DFT results

Calculations on Ca<sub>2</sub>Pt<sub>12</sub>Ge<sub>7</sub> in P-3 with r²SCAN yield a plasma frequency ω<sub>p</sub> of 2.69 eV, a root mean square (RMS) electron velocity on the Fermi surface of 3.44 ×10⁵ m/s, a λ × ρ<sub>0</sub> of 26.5 ×10⁻¹⁶ Ω m², a lowest Drude plasma frequency of 2.45 eV, a Drude plasma energy (maximum over directions) of 3.12 eV and a ρλ product along the best axis of 21.1 ×10⁻¹⁶ Ω m².
Calculations on K<sub>3</sub>Ca<sub>2</sub>PtO<sub>6</sub> in C2/m with r²SCAN yield a Pt atomic magnetic moment μ(Pt) of 0.34 Bohr magnetons.
With HSE06, we obtain for the (010) surface of CuAlSTe in Cc (11.9 Å film) an E<sub>vac</sub> − E<sub>CBM</sub> of 3.76 eV.
Calculations on Si on N's site in PtN2S2 in C2/m with DD-RSH-CAM yield a (3+/+) charge transition level above the VBM of 0.09 eV, a (3+/+) charge transition level below the CBM of 3.00 eV, a (+/0) charge transition level above the VBM of 2.07 eV, a donor ionization energy (+/0) of 1.01 eV, an acceptor ionization energy (0/-) of 2.36 eV and a (0/-) charge transition level below the CBM of 0.73 eV.